formula & functional & result \\
\hline
GaP0.5Sb0.5/AlP on GaAs0.625P0.375(110) & HSE06 + SOC & conduction band offset of the second layer with respect to the first layer -0.0817 eV; valence band offset of the first layer with respect to the second layer 1.49 eV; computed band gap of the first layer 0.725 eV; computed band gap of the second layer 2.14 eV \\
In$_{0.1875}$Al$_{0.375}$Ga$_{0.4375}$As–In$_{0.25}$Al$_{0.25}$Ga$_{0.5}$As$_{0.8125}$Sb$_{0.1875}$ heterointerface (substrate: GaAs(001)) & HSE06 + SOC & conduction band offset of the second layer with respect to the first layer -0.107 eV; valence band offset of the first layer with respect to the second layer -0.433 eV; computed band gap of the first layer 1.60 eV; computed band gap of the second layer 1.06 eV \\
AlGaN (56.25% Al)–AlGaN (87.5% Al) heterointerface (substrate: AlN(0001)) & HSE06 + SOC & conduction band offset of the second layer with respect to the first layer 0.516 eV; computed band gap of the first layer 4.539 eV; computed band gap of the second layer 5.327 eV \\
In0.9375Ga0.0625P/In0.8125Ga0.1875As0.0625P0.9375 on InP(001) & HSE06 + SOC & conduction band offset of the second layer with respect to the first layer 0.025 eV; valence band offset of the first layer with respect to the second layer -0.072 eV; computed band gap of the first layer 1.365 eV; computed band gap of the second layer 1.317 eV \\
β-Al0.75In0.5Ga0.75O3/β-Al0.25Ga1.75O3 on β-Al0.25Ga1.75O3(010) & a dielectric-dependent hybrid + SOC & conduction band offset of the second layer with respect to the first layer 0.308 eV; computed band gap of the first layer 4.952 eV; computed band gap of the second layer 5.310 eV \\
Si–SiGe (37.5% Ge) heterointerface (substrate: Si$_{0.75}$Ge$_{0.25}$(001)) & HSE06 + SOC & conduction band offset of the second layer with respect to the first layer 0.284 eV; valence band offset of the first layer with respect to the second layer -0.269 eV; computed band gap of the first layer 0.961 eV; computed band gap of the second layer 0.976 eV \\
CdSSe (62.5% Se)–ZnTe heterointerface (substrate: GaSb(001)) & HSE06 + SOC & conduction band offset of the second layer with respect to the first layer 1.303 eV; valence band offset of the first layer with respect to the second layer -0.885 eV; computed band gap of the first layer 1.541 eV; computed band gap of the second layer 1.959 eV \\
β-(Al0.75In0.25)2O3–β-(Al0.125Ga0.875)2O3 heterointerface (substrate: β-(Al0.125Ga0.875)2O3(001)) & a dielectric-dependent hybrid + SOC & conduction band offset of the second layer with respect to the first layer -0.565 eV; computed band gap of the first layer 6.126 eV; computed band gap of the second layer 5.297 eV \\
AlGaAs (68.75% Al)–In$_{0.4375}$Ga$_{0.5625}$As$_{0.4375}$P$_{0.5625}$ heterointerface (substrate: GaAs(110)) & HSE06 + SOC & conduction band offset of the second layer with respect to the first layer -0.268 eV; valence band offset of the first layer with respect to the second layer -0.228 eV; computed band gap of the first layer 1.950 eV; computed band gap of the second layer 1.453 eV \\
Ge–Si$_{0.34375}$Ge$_{0.625}$Sn$_{0.03125}$ heterointerface (substrate: Ge(110)) & HSE06 + SOC & conduction band offset of the second layer with respect to the first layer -0.016 eV; valence band offset of the first layer with respect to the second layer 0.193 eV; computed band gap of the first layer 0.716 eV; computed band gap of the second layer 0.893 eV \\
SiGe (43.75% Ge)–Si heterointerface (substrate: Si(110)) & HSE06 + SOC & conduction band offset of the second layer with respect to the first layer -0.100 eV; valence band offset of the first layer with respect to the second layer 0.471 eV; computed band gap of the first layer 0.752 eV; computed band gap of the second layer 1.123 eV \\
Hg0.0625Cd0.9375S0.75Te0.25/Hg0.6875Mg0.3125Se0.8125Te0.1875 on GaSb(001) & HSE06 + SOC & conduction band offset of the second layer with respect to the first layer -0.537 eV; valence band offset of the first layer with respect to the second layer -0.181 eV; computed band gap of the first layer 1.306 eV; computed band gap of the second layer 0.588 eV \\